First-principles data

compound; symmetry; method; result
F6 Ge1 Hg1; R-3, #148; PET-MAD-S 1.6 (machine-learned potential); cell volume V (hexagonal axes, 24 atoms) 321.6 Å³
PdLi6; R-3m; r2SCAN meta-GGA; volume of the unit cell (hexagonal axes, 21 atoms) 344.8 Å³
BaMgAsH; Pmn21; r2SCAN meta-GGA; "unit-cell volume 178.7 Å³; number of formula units Z 2"
Hf2ZrTiSe8; C2/m; PET-OMAD-S+D3(BJ) (machine-learned potential); "unit cell volume 520.1 Å³; number of formula units Z 2"